{"formula": "Ba2Cu2Cr2TeS5", "sg": "Pm, No. 6", "xc": "HSEsol", "unit-cell volume [Å³]": 256.4, "number of formula units Z": 1, "volume per atom [Å³]": 21.36}
{"formula": "Sr2ScTaO6", "sg": "Fm-3m, No. 225", "xc": "DFT (PBE)", "unit-cell volume (40 atoms) [Å³]": 543.6, "volume per atom [Å³]": 13.59}
{"formula": "hcp Co", "xc": "EAM (force field)", "unit-cell volume [Å³]": 22.27, "number of atoms in the cell": 2}
{"formula": "BaTiN2", "sg": "P4/nmm", "xc": "DFT (r2SCAN)", "unit-cell volume [Å³]": 127.8, "number of atoms in the cell": 8}
{"formula": "Ba2RuZnO6", "sg": "Fm-3m, No. 225", "xc": "MACE-MPA-0 (machine-learned potential)", "remark": "not the ground state", "unit-cell volume (40 atoms) [Å³]": 550.2}
{"formula": "LiCaSn", "sg": "P-6m2, No. 187", "xc": "AM05", "unit-cell volume [Å³]": 220.8, "number of atoms in the cell": 9}
{"formula": "ZrRuCu2", "sg": "P4/mmm", "xc": "PET-OMat-S (machine-learned potential)", "unit-cell volume [Å³]": 58.60, "number of formula units Z": 1}
{"formula": "AuI", "sg": "P42/ncm", "xc": "optB88-vdW", "unit-cell volume (Z = 4) [Å³]": 264.6, "volume per atom [Å³]": 33.07}
{"formula": "Dy3NiSn3", "sg": "Imm2, No. 44", "xc": "DFT (r2SCAN)", "unit-cell volume [Å³]": 352.7, "number of formula units Z": 2}
{"formula": "CsI3", "sg": "I4/mmm", "xc": "DFT-LDA", "unit-cell volume [Å³]": 312.1, "number of formula units Z": 2}
{"formula": "Ti2GaO", "sg": "R3m, No. 160", "xc": "TM", "remark": "doubtful: the cell isn't fully relaxed", "unit-cell volume (hexagonal axes, Z = 3) [Å³]": 152.9, "volume per atom [Å³]": 12.74}
{"formula": "SrNi2F6", "sg": "P-31m", "xc": "DFT (PBEsol)", "unit-cell volume (9 atoms) [Å³]": 122.9}
{"formula": "Y2Hf3Te2", "sg": "I4/mmm, No. 139", "xc": "DFT (r2SCAN)", "unit-cell volume [Å³]": 716.8, "number of formula units Z": 4}
{"formula": "KRhS2", "sg": "R-3m, No. 166", "xc": "r2SCANh", "unit-cell volume (hexagonal axes, 12 atoms) [Å³]": 238.0}
{"formula": "NaBaNbTcO6", "sg": "F-43m, No. 216", "xc": "DFT (r2SCAN)", "unit-cell volume (Z = 4) [Å³]": 509.2}
{"formula": "Gd2NiRh", "sg": "Fm-3m, No. 225", "xc": "DFT (r2SCAN)", "unit-cell volume (Z = 4) [Å³]": 320.8}
{"formula": "Ag3Pd3Sn2", "sg": "R3m, No. 160", "xc": "PET-MAD-S 1.6 (machine-learned potential)", "unit-cell volume (hexagonal axes) [Å³]": 415.2, "number of atoms in the cell": 24}
{"formula": "NaAlS2", "sg": "P-3m1, No. 164", "xc": "r2SCAN+rVV10", "unit-cell volume (4 atoms) [Å³]": 70.72}
{"formula": "ThNp3O8", "sg": "Pm-3m, No. 221", "xc": "DFT (r2SCAN)", "unit-cell volume [Å³]": 164.2, "number of formula units Z": 1}
{"formula": "GeO2", "sg": "Pna21", "xc": "DFT (r2SCAN)", "remark": "doubtful: two programs disagree under PBEsol", "unit-cell volume (12 atoms) [Å³]": 185.1}
{"formula": "Lu6BeI12", "sg": "R-3, No. 148", "xc": "DFT (r2SCAN)", "unit-cell volume (hexagonal axes) [Å³]": 2122, "number of atoms in the cell": 57}
{"formula": "Heusler TiCo2Al", "xc": "DFT (r2SCAN)", "unit-cell volume [Å³]": 195.0, "number of formula units Z": 4}
{"formula": "KMn2AsTe", "sg": "I4mm, No. 107", "xc": "r2SCAN+rVV10", "unit-cell volume (10 atoms) [Å³]": 258.5, "volume per atom [Å³]": 25.85}
{"formula": "rock-salt NaH", "xc": "PET-OMat-S (machine-learned potential)", "unit-cell volume (8 atoms) [Å³]": 112.8, "volume per atom [Å³]": 14.10}
{"formula": "Sm2Al3O6N", "sg": "P-421m, No. 113", "xc": "DFT (r2SCAN)", "unit-cell volume [Å³]": 308.6, "number of formula units Z": 2}
{"formula": "PtSeO4", "sg": "Cmcm, No. 63", "xc": "DFT (r2SCAN)", "unit-cell volume (24 atoms) [Å³]": 287.6}
{"formula": "Cu2ZnSnS4", "sg": "Aem2, No. 39", "xc": "DFT-LDA", "unit-cell volume [Å³]": 619.9, "number of formula units Z": 4}
{"formula": "Sc4CuAl3", "sg": "P4/mmm, No. 123", "xc": "DFT (r2SCAN)", "unit-cell volume (Z = 1) [Å³]": 150.1}
{"formula": "cabriite (Pd2CuSn)", "xc": "HSEsol+SOC", "unit-cell volume (Z = 4) [Å³]": 239.7}
{"formula": "Ti2Ni3Be", "sg": "P63/mmc, No. 194", "xc": "DFT (r2SCAN)", "unit-cell volume (12 atoms) [Å³]": 141.7}
{"formula": "CaSc4Ga5", "sg": "P4/mmm, No. 123", "xc": "DFT (PBEsol)", "unit-cell volume (Z = 1) [Å³]": 190.7, "volume per atom [Å³]": 19.07}
{"formula": "CaAgAl3", "sg": "Cmcm, No. 63", "xc": "DFT (r2SCAN)", "unit-cell volume (20 atoms) [Å³]": 408.8}